First-principles data

When Al4BSb5 (space group Imm2) is calculated with PET-OMAD-S (machine-learned potential), the lowest ω_opt(Γ) (< 0 if imaginary) is 47.61 cm^-1, the lattice thermal conductivity at 300 K, averaged over x, y and z is 20.34 W/mK and the κl,avg (300 K, no isotope scattering) is 20.71 W/mK.
When VPdCu (space group P4/nmm) is calculated with r²SCAN, the Im ε_inter at ħω = 0.5 eV is 80, the Im ε_inter at ħω = 0.75 eV is 58, the Im ε_inter at ħω = 1 eV is 40, the Im ε_inter at ħω = 1.25 eV is 35, the Im ε_inter at ħω = 1.5 eV is 31 and the Im ε_inter at ħω = 2 eV is 30.
When rhombohedral BiNa₄S₈Tb₃ (space group R3̄m) is calculated with r²SCAN (remark: 4f levels left out), the distance to the convex hull is 0.0 meV/atom, the mass per unit volume is 4.64 g/cc and the energy of formation including the spin-orbit interaction is -1.803 eV/atom.
We ran PBEsol+U on tetragonal CaCuF₄ (space group I4/mcm) and found that its low-frequency dielectric constant is 7.5.
When orthorhombic MnO₉P₃Rb (space group Pnma) is calculated with r²SCAN+U, the magnetization M is 0.00 μB/atom.
We ran r²SCAN+rVV10 shifted to the HSE06 gap on monoclinic ClHOSn (space group C2/m) and found that its refractive index (589 nm, 17° from c) is 2.05, its real part of the refractive index for E ∥ b at 589 nm is 2.24 and its index of refraction at 589 nm along a principal axis tilted 11° from a is 2.37.
When tetragonal F₄Fr₂Mg (space group I4/mmm) is calculated with r²SCAN shifted to the HSE06 gap, the refractive index n (λ → ∞) is 1.58, the electronic part of the relative permittivity (εel) is 2.51, the refractive index at a wavelength of 589 nm is 1.60, the birefringence Δn at long wavelengths is 0.001, the Δn(589 nm) is 0.001 and the Vd is 78.
When orthorhombic IrMo₂Ni₆ (space group Fmmm) is calculated with r²SCAN, the hyperbolic window width is 0.00 eV and the mean imaginary part of the interband dielectric function from 800 to 2500 nm is 70.